Computed values

[HSE06] Cu2CdSnTe2S2 in C2: computed lowest direct bandgap = 0.91 eV